Computed values

According to DFT (r2SCAN), CaLaZn (space group I4mm) has a unit cell volume of 184.0 Å³ and a number of formula units Z of 2.

At the r²SCAN+rVV10 level, monoclinic Au1 Mn1 Te4 (space group C2/m, No. 12) shows a unit cell volume of 320.5 Å³ and a number of atoms in the cell of 12.

At the hybrid DFT (HSE06) level, TaTiC2 (space group P4/mmm) shows a unit cell volume of 42.10 Å³ and a number of atoms in the cell of 4.

According to DFT (r2SCAN), orthorhombic Ag3 Ba4 Mg1 (space group Pmm2, No. 25) has a unit cell volume (Z = 1) of 307.7 Å³.

According to AM05, MAX-phase Nb2CGa has a volume of the conventional unit cell (Z = 2) of 114.0 Å³.

At the DFT-PBEsol level, tetragonal Al3 Co1 Ni1 Ru1 (space group P4mm, No. 99) shows a volume of the conventional unit cell (6 atoms) of 72.74 Å³.

According to DFT-PBEsol, orthorhombic Rh3 Ti2 Zn3 (space group Fmmm, No. 69) has a unit cell volume (Z = 4) of 442.4 Å³.

At the r²SCAN+U level, BaCoInO4 (space group Pc) shows a unit-cell volume (Z = 4) of 397.3 Å³.